At the DFT-r2SCAN level, triclinic Al<sub>23</sub>SnB<sub>8</sub>N<sub>32</sub> (No. 1) shows an energy above competing phases of 256 meV/atom.
At the DFT-r2SCAN level, Hf2Zr2Mn6InGa (P-3m1) shows an energy above competing phases of 49 meV/atom, a cohesive energy of 4.30 eV/atom and a states at Fermi level of 0.73 per eV per atom.
At the r²SCAN+rVV10 level, AgBe2AlTe4 (#31) shows an energy above competing phases of 33 meV/atom.
At the DFT-HSE06 level, orthorhombic CaPbTi<sub>2</sub>O<sub>6</sub> (No. 26) (remark: with spin-orbit coupling) shows an energy above competing phases of 35 meV/atom.
According to DFT-r2SCAN, triclinic K<sub>5</sub>NaLiAl<sub>3</sub>Ge<sub>2</sub>O<sub>12</sub> (No. 1) has an energy above competing phases of 31 meV/atom.
According to r²SCAN+rVV10, monoclinic AgCu<sub>2</sub>SbO<sub>4</sub> (No. 6) has an energy above competing phases of 104 meV/atom and a states at Fermi level of 0.08 per eV per atom.
At the DFT-r2SCAN level, NiAs-type NiBi (P63/mmc) (remark: with spin-orbit coupling) shows an energy above competing phases of 85 meV/atom.
According to DFT-r2SCAN, hexagonal Zr<sub>2</sub>Re<sub>3</sub>Zn (No. 194) has an energy above competing phases of 8 meV/atom.